DFT results

According to r²SCAN+U+rVV10, KCuMoCl<sub>6</sub> (C2/c) has an antiferromagnetic transition temperature of 35 K, a T<sub>ord</sub> (mean field) of 141 K, a T<sub>CW</sub> of -77 K, a bandwidth of the spin-wave dispersion of 74 meV, a maximum magnon velocity v<sub>max</sub> of 8.4 km/s and a minimum spin-wave velocity of 0.60 km/s.
According to r2SCAN meta-GGA, Ti3Fe2Ga (P4/mmm) has an antiferromagnetic transition temperature of 751 K, a T<sub>ord</sub> (mean field) of 1050 K and a T<sub>CW</sub> of 1030 K.
At the r²SCAN+U+rVV10 level, AgMnCl<sub>5</sub> (Cc) shows an antiferromagnetic transition temperature of 70 K, a T<sub>ord</sub> (mean field) of 128 K and a T<sub>CW</sub> of -120 K.
According to r²SCAN+U, Mg<sub>4</sub>CoO<sub>5</sub> (P-1) has an antiferromagnetic transition temperature of 3.8 K, a T<sub>ord</sub> (mean field) of 28 K, a T<sub>CW</sub> of 22 K, a bandwidth of the spin-wave dispersion of 9.4 meV, a maximum magnon velocity v<sub>max</sub> of 0.40 km/s and a minimum spin-wave velocity of 0.14 km/s.